Computed values

optB88-vdW run on barium indium oxide Ba3In2O6 [I4/mmm], -1.5% [100] uniaxial strain finished: mean electron mass = 0.30 electron masses
r²SCAN+rVV10 run on radium gallium iodide RaGa2I6 [R3] finished: layer thickness between outermost nuclei = 4.40 Å, layer strain when freed = 0.0 %, layer spacing in the crystal = 7.83 Å, shortest contact between layers = 4.21 Å
r2SCAN meta-GGA run on Ni3Zn on amorphous ZrO2 (remark: a learned potential made the glass; this method failed a lab check: effective work function on HfO₂) finished: effective work function = 4.298 eV
SevenNet-l3i5+D3(BJ) (machine-learned potential) run on C8H21NO4Se [P-1] finished: energy of formation = -0.34 eV per atom
r2SCAN meta-GGA run on Hf0.35Sr0.23Zr0.22Al0.2Ox glass (remark: a learned potential made the glass) finished: static dielectric constant = 15.724
r2SCAN meta-GGA run on lead bismuth oxide PbBi3O7 [C222_1], (0 1 1) surface plane (remark: perhaps lowered by a distortion) finished: surface energy = 0.42 J/m²
r2SCAN meta-GGA run on palladium aluminum germanide Pd8AlGe2 [C2/m] finished: energy of formation = -0.51 eV per atom
r²SCAN with HSE06 band edges run on calcium gallium oxide CaGa2O4 [P2_1/c], N_O, on the 4e position, fractional coordinates 0.14, 0.74, 0.07 finished: zero phonon line (hole capture at charge -1) = 2.93 eV, relaxation energy (hole capture at charge -1) = 1.13 eV, mean phonon energy (hole capture at charge -1) = 52 meV, lower bound on the Huang Rhys factor (hole capture at charge -1) = 21.6, classical barrier to nonradiative capture (hole capture at charge -1) = 0.72 eV, emission peak if radiative (hole capture at charge -1) = 1.80 eV
r2SCAN meta-GGA run on ScNbAl2 [P4/mmm] finished: wavelength (dip in reflectance) = 490 nm, reflectance (dip in reflectance) = 45 %
r²SCAN + spin-orbit coupling run on C4N4NiZn [P4_2/mcm], mobile holes (h⁺) (remark: The holes are so heavy that they may hop rather than move in bands, which the calculation assumes) finished: Seebeck coefficient at 600 K (doping 1e+18 per cm³) = 810 μV/K, Seebeck coefficient at 600 K (doping 1e+19 per cm³) = 611 μV/K, Seebeck coefficient at 600 K (doping 1e+20 per cm³) = 412 μV/K, Seebeck coefficient at 600 K (doping 1e+21 per cm³) = 207 μV/K
r2SCAN meta-GGA run on KO2SU [P4mm] finished: mean Bader charge (K) = 0.82 e, mean Bader charge (U) = 2.67 e, mean Bader charge (O) = -1.16 e, mean Bader charge (S) = -1.16 e
r²SCAN+rVV10 run on Ge2O3 [R-3] (remark: without LO-TO splitting) finished: top optical phonon = 719 cm⁻¹
PET-MAD-S 1.6 (machine-learned potential) run on CsZnTlF4 [I4mm] finished: volume = 18.2 Å³ per atom
r²SCAN+U run on MgZnMnSiO6 [Cmce] finished: magnetisation = 0.33 T
r²SCAN+U run on copper aluminum oxide CuAl2O4 [Imma] finished: shear modulus = 105 GPa, Young's modulus = 271 GPa
r2SCAN meta-GGA run on Sr2BiIn3O8 [R3m] finished: mean phonon frequency (Sr) = 151 cm-1, mean phonon frequency (Bi) = 108 cm-1, mean phonon frequency (In) = 166 cm-1, mean phonon frequency (O) = 378 cm-1
r²SCAN+rVV10 run on MoSi2-type TaNi2(001)/cubic boron arsenide (100) junction finished: shortest distance across = 1.99 Å
r²SCAN with HSE06 band edges run on MgGeO3 [Pbca], Ho on Mg's site, site 8c at 0.16 0.12 0.51 finished: unpaired electrons outside 4f shells (charge +1) = 0.00, unpaired electrons outside 4f shells (charge 0) = 1, unpaired electrons outside 4f shells (charge -1) = 0.00
r²SCAN with HSE06 band edges run on coesite (O2Si), Cu_i (remark: further charges may be stable) finished: unpaired electrons (charge +2) = 1, unpaired electrons (charge +1) = 0.00, unpaired electrons (charge -1) = 0.00
r²SCAN+rVV10 run on PbZnBr4 [I41/amd] finished: volume = 33.0 Å³ per atom
r2SCAN meta-GGA run on barium silver gold germanide Ba2AgAu3Ge4 [P-4m2] finished: mean Bader charge (Ba) = 1.31 e, mean Bader charge (Ag) = -0.21 e, mean Bader charge (Au) = -0.83 e, mean Bader charge (Ge) = 0.02 e
r2SCAN meta-GGA run on Zr-Al compound ZrAl2 [Fd-3m], (1 1 0) surface plane finished: work function = 4.19 eV
r2SCAN meta-GGA run on thallium strontium vanadium oxide TlSrVO4 [P2_12_12_1] finished: field gradient Vzz (Tl) = -7.35 ×10²¹ V/m², field gradient's asymmetry (Tl) = 0.49, field gradient Vzz (Sr) = -6.06 ×10²¹ V/m², field gradient's asymmetry (Sr) = 0.77, quadrupole coupling size (Sr) = 44.7 MHz, highest NQR line (Sr) = 7.08 MHz
HSE06 hybrid DFT run on Ca2MgMoO6 [P21/c] finished: theoretical band gap = 3.93 eV